Task: estimate the r2SCAN result for Ca2In17 (R-3m).
Answer: bulk resistivity times mean free path along the axis where the product is largest 19.6 ×10⁻¹⁶ Ω m²

Q: What does r2SCAN give for BiCr4Se8 (R-3m)?
A: The bulk resistivity times mean free path along the axis where the product is largest is 132 ×10⁻¹⁶ Ω m² and the transport spin polarization is 76 %.

Q: What does r2SCAN give for Sc5In4Al (P4/mmm)?
A: The bulk resistivity times mean free path along the axis where the product is largest is 27.1 ×10⁻¹⁶ Ω m².

Task: estimate the r2SCAN result for Ce2NpN2Se2 (C2/m).
Answer: bulk resistivity times mean free path along the axis where the product is largest 752 ×10⁻¹⁶ Ω m² and transport spin polarization 100 %